First-principles data

We ran r2SCAN+rVV10 on orthorhombic Cd3SeS2 [Fdd2] and found that its rms displacement along one axis at 298 K (Cd) is 0.142 Å, its rms displacement along one axis at 298 K (Se) is 0.129 Å and its rms displacement along one axis at 298 K (S) is 0.125 Å. When orthorhombic Mg2OSe [Pmmn] (300 K) is calculated with r²SCAN, the lattice thermal conductivity (a) is 6.5 W/(m K), the lattice thermal conductivity (b) is 11 W/(m K) and the lattice thermal conductivity (c) is 5.6 W/(m K). When the complex formed by O substituting for P and N substituting for P in cubic InP [F-43m] is calculated with r²SCAN, the binding energy (positive if they attract) (N_P(0) + O_P(+1) → N_P–O_P(+1)) is 0.02 eV and the binding energy (positive if they attract) (N_P(0) + O_P(0) → N_P–O_P(0)) is 0.05 eV. We ran SevenNet-0 (machine-learned potential) on SrMgO2 [P3121] (on the lattice of BaMgO2) and found that its lowest optical phonon at the zone centre (negative if imaginary) is 53.36 cm⁻¹. We ran r2SCAN+rVV10 on Rb4CeU3Te8 [R-3m] and found that its effective density of valence states at 300 K is 2.2e+19 per cm³, its distance to the next valence band of its spin is 0.11 eV and its distance to the valence top of the other spin is 1.59 eV. When F substituting for O in orthorhombic Y3O4Br [Cmcm] (Wyckoff 4c, x = 0, y = 0.57, z = 0.25) is calculated with r2SCAN with HSE06 band edges (remark: further charges may be stable), the transition level above valence band (+1/0) is 5.21 eV and the transition level below conduction band (+1/0) is 0.56 eV. We ran r2SCAN+rVV10 on monoclinic Ag2Br3Cl [Pm] and found that its states at the Fermi level is 0.47 per eV per atom. We ran r²SCAN on tetragonal Ti3NbMoAl [I4/mmm] and found that its lowest optical phonon at the zone centre (negative if imaginary) is 40.24 cm⁻¹. We ran r²SCAN on orthorhombic Mg3Zn13 [Amm2] and found that its volume is 15.4 Å³ per atom. When orthorhombic BaGa2Te4 [Cccm] is calculated with r2SCAN+rVV10, the hole mass (along b) is 0.68 m_e, the hole mass (along a) is 0.75 m_e and the hole mass (along c) is 0.95 m_e. When orthorhombic AgMgTe2 [Amm2] is calculated with r2SCAN+rVV10, the plasma frequency is 3.49 eV, the rms Fermi velocity is 5.63 ×10⁵ m/s, the resistivity times mean free path is 25.5 ×10⁻¹⁶ Ω m², the lowest plasma frequency is 1.75 eV, the highest plasma frequency is 4.41 eV and the resistivity times mean free path along best axis is 17.9 ×10⁻¹⁶ Ω m². We ran r2SCAN+rVV10 on Fr2PtH2 [I4/mmm] and found that its volume is 26.4 Å³ per atom.